Calculated properties

Task: estimate the PW91 result for O₄TiV (I4̄m2).
Answer: net magnetic moment 0.98 μB/formula unit

Task: estimate the DFT-PBEsol result for C₆Ca₂Y (I4/mmm).
Answer: magnetic moment 0.00 μB/formula unit

Q: What does r2SCAN+rVV10 give for BrNTh (P4/nmm)?
A: The total spin moment is 0.00 μB/formula unit.

Q: What does DFT-r2SCAN give for AsCMg₃ (Pm3̄m) (remark: the magnetic order is undecided)?
A: The total magnetic moment is 0.53 μB per formula unit.

Task: estimate the DFT-PBE result for FePd (R-3m).
Answer: total magnetization 3.22 μB per formula unit

Task: estimate the rev-vdW-DF2 result for V2WMoS8 (Imm2) (remark: another spin order may be lower).
Answer: total magnetic moment 1.47 μB per formula unit

Task: estimate the DFT-r2SCAN result for CaH₆IrLi (P3m1).
Answer: total spin moment 0.00 μB/formula unit

Task: estimate the DFT-r2SCAN result for Ag₆SnZn (Pmm2).
Answer: total spin moment 0.00 μB per formula unit